## Pd3Ag4 (C2/m)
DFT-r2SCAN results
formation energy: 0.01 eV per atom

## monoclinic Y<sub>3</sub>Rh<sub>7</sub>Ge<sub>4</sub> (C2/m)
DFT-r2SCAN results
formation energy: -0.92 eV per atom

## orthorhombic HfTa<sub>2</sub>Co<sub>4</sub>Ge<sub>2</sub>Si<sub>2</sub> (Immm)
DFT-HSE06 results
remark: doubtful: it includes the strain energy of another functional's geometry
formation energy: -0.42 eV per atom

## trigonal TeS<sub>2</sub> (P-3m1)
r²SCAN+D4 results
formation energy: 0.10 eV per atom

## orthorhombic PtO<sub>2</sub> (Pnma)
DFT-r2SCAN results
formation energy: -0.58 eV per atom
expt.: PtO2 (phase not stated): formation enthalpy -134 kJ/mol (298 K)

## ZnNi4O6 (Cmcm)
r²SCAN+U results
formation energy: -1.14 eV per atom

## tetragonal La<sub>4</sub>Co (I4<sub>1</sub>/amd)
DFT-r2SCAN results
formation energy: -0.05 eV per atom

## TaNiSe3 (Ama2)
r²SCAN+rVV10 results
formation energy: -0.64 eV per atom

## SmDyS2I2 (Pmm2)
r²SCAN+rVV10 results
formation energy: -2.06 eV per atom

## tetragonal BaPbCu<sub>2</sub>F<sub>8</sub> (I422)
DFT-r2SCAN results
formation energy: -2.61 eV per atom

## Hf3In (Pm-3m)
DFT-r2SCAN results
formation energy: -0.18 eV per atom

## ScGaN2 (C2/m)
DFT-PBEsol results
formation energy: -1.11 eV per atom

## hexagonal ThZr<sub>2</sub> (P6/mmm)
r²SCAN+rVV10 results
formation energy: 0.13 eV per atom

## monoclinic GdSiBO<sub>5</sub> (P2<sub>1</sub>/c)
DFT-r2SCAN results
formation energy: -3.14 eV per atom

## SrGe2Te3 (P-3m1)
DFT (LDA) results
formation energy: -0.58 eV per atom

## TiTaSi2 (P21/m)
DFT-PBEsol results
formation energy: -0.69 eV per atom